Computed values

Sn3O4 (tritin tetroxide) in P42/mbc, T/K = 600 by r²SCAN => lattice thermal conductivity along the a axis 2.6 W/m-K, κL along b 2.6 W/m-K, lattice thermal conductivity κl in the c direction 5.1 W/m-K
Zn3GaRhO6 in R3m, T/K = 300 by r²SCAN => lattice thermal conductivity along the a axis 39 W/m-K, κL along b 39 W/m-K, lattice thermal conductivity κl in the c direction 13 W/m-K